First-principles data

Crystal & Space group & Functional & Remark & Total magnetic moment per formula unit [μB] \\
\hline
orthorhombic CaBr$_2$ & - & DFT (r2SCAN) & - & 0.00 \\
KGeBr$_3$ & R$\bar{3}$ & r2SCAN+rVV10 & - & 0.00 \\
magnesium manganese vanadium oxide Mg$_7$MnV$_6$O$_{14}$ & R$\bar{3}$ & r2SCAN+U & - & 0.00 \\
aluminum titanium nitride AlTiN$_2$ & R$\bar{3}$m & DFT (PBE) & - & 0.00 \\
ScCo2Sn & Fm-3m & hybrid DFT (HSE06) & other calculations of this phase find no net moment & 3.02 \\
vanadium carbide V$_6$C$_5$ & P3$_1$12 & DFT (r2SCAN) & - & 0.00 \\
Li$_7$N$_2$F & Cm & DFT (r2SCAN) & - & 0.00 \\
double perovskite NaLa$_2$IrO$_6$ & - & DFT (r2SCAN) & - & 0.00 \\
Rh-Co-Sn compound Rh$_2$CoSn & I4/mmm & DFT (r2SCAN) & - & 2.8 \\
calcium lanthanum nickel oxide CaLa$_2$NiO$_6$ & P2$_1$/c & r2SCAN+U & - & 0.00 \\
iron indium nitride Fe$_6$In$_2$N & P4/mmm & HLE17 & another spin order may be lower & 14.67 \\
SrHfN2 & P63/mmc & r2SCAN+rVV10 & - & 0.00 \\
yttrium bismuth gold oxide YBi$_7$Au$_4$O$_{18}$ & P1 & DFT (r2SCAN) & - & 0.00 \\
FeSiB & Cmcm & DFT (r2SCAN) & - & 2.48 \\
TiNbS4 & Pmma & DFT (r2SCAN) & the magnetic order is undecided & 1.00 \\
bismuth gold sulfide BiAuS$_2$ & P3$_1$21 & r2SCAN+rVV10 & - & 0.00 \\